Simulation summary

1. AgTeF6 [Fm-3m]: DFT-PBEsol volume of the unit cell (32 atoms) 624.8 Å³